r2SCAN meta-GGA run on CuInSeS (I2_12_12_1, orthorhombic) finished: unit-cell volume = 365.3 Å³, number of atoms in the cell = 16, volume per atom = 22.83 Å³